r2SCAN shifted to the HSE06 gap predicts that Ba3In2O5Cl2 in I4/mmm, no. 139 has a refractive index at long wavelengths of 1.92, an electronic permittivity of 3.69, a refractive index at 589 nm of 1.96, a birefringence at long wavelengths of 0.022, a birefringence at 589 nm of 0.026 and a Abbe number of 30.
r2SCAN+rVV10 shifted to the HSE06 gap gives Ca2Sb2S5 in P21/c, no. 14 a refractive index at long wavelengths of 2.68, an electronic permittivity of 7.16, a refractive index at 589 nm of 3.13, a birefringence at long wavelengths of 0.204, a birefringence at 589 nm of 0.443 and an onset of direct absorption at 1 per μm of 2.14 eV.
r2SCAN+rVV10 shifted to the HSE06 gap predicts that C5H9NO5Rh in P-1, no. 2 has a refractive index at long wavelengths of 1.71, an electronic permittivity of 2.92, a refractive index at 589 nm of 1.74, a birefringence at long wavelengths of 0.273, a birefringence at 589 nm of 0.305 and a Abbe number of 30.
r2SCAN shifted to the HSE06 gap + SOC predicts that PbAl2Sb2O7 in R32 has a refractive index at long wavelengths of 1.96, an electronic permittivity of 3.84, a refractive index at 589 nm of 2.02, a birefringence at long wavelengths of 0.073, a birefringence at 589 nm of 0.083 and a Abbe number of 21.
r2SCAN shifted to the HSE06 gap gives Mg2ZnMoO6 in R3, no. 146 a refractive index at long wavelengths of 2.10, an electronic permittivity of 4.40, a refractive index at 589 nm of 2.17, a birefringence at long wavelengths of 0.160, a birefringence at 589 nm of 0.187 and a Abbe number of 19.
r2SCAN shifted to the HSE06 gap predicts that Na2CdRhF8 in Cmmm, no. 65 has a refractive index at long wavelengths of 1.56, an electronic permittivity of 2.43, a refractive index at 589 nm of 1.59, a birefringence at long wavelengths of 0.076, a birefringence at 589 nm of 0.089 and an onset of direct absorption at 1 per μm of 2.65 eV.
r2SCAN shifted to the HSE06 gap predicts that GaPOSe3 in P1, no. 1 has a refractive index at long wavelengths of 2.33, an electronic permittivity of 5.42, a refractive index at 589 nm of 2.47, a birefringence at long wavelengths of 0.288, a birefringence at 589 nm of 0.346 and a Abbe number of 12.
r2SCAN+rVV10 shifted to the HSE06 gap gives BaCaZnAs2 in Cmc21, no. 36 a refractive index at long wavelengths of 3.08, an electronic permittivity of 9.51, a refractive index at 589 nm of 3.69, a birefringence at long wavelengths of 0.081, a birefringence at 589 nm of 0.323 and an onset of direct absorption at 1 per μm of 1.32 eV.
r2SCAN+rVV10 shifted to the HSE06 gap predicts that C8H7KS2 in P21/c, no. 14 has a refractive index at long wavelengths of 1.89, an electronic permittivity of 3.58, a refractive index at 589 nm of 2.00, a birefringence at long wavelengths of 0.253, a birefringence at 589 nm of 0.325 and a Abbe number of 8.8.
r2SCAN shifted to the HSE06 gap predicts that CdSe2O5 in C2/c has a refractive index at long wavelengths of 1.91, an electronic permittivity of 3.65, a refractive index at 589 nm of 1.95, a birefringence at long wavelengths of 0.224, a birefringence at 589 nm of 0.254 and a Abbe number of 28.
r2SCAN+rVV10 shifted to the HSE06 gap predicts that Cs4Pr3BiS8 in R-3m, no. 166 has a refractive index at long wavelengths of 2.29, an electronic permittivity of 5.22, a refractive index at 589 nm of 2.42, a birefringence at long wavelengths of 0.112, a birefringence at 589 nm of 0.149 and a Abbe number of 12.
r2SCAN shifted to the HSE06 gap gives Rb3Y2PuO6 in C2/m, no. 12 a refractive index at long wavelengths of 1.88, an electronic permittivity of 3.55, a refractive index at 589 nm of 1.95, a birefringence at long wavelengths of 0.095, a birefringence at 589 nm of 0.112 and an onset of direct absorption at 1 per μm of 2.57 eV.